DFT results

| compound | symmetry | method | largest local moment [μ_B] |
|---|---|---|---|
| La4Ni3O9 | Immm, no. 71 | r2SCAN+U | 1.58 |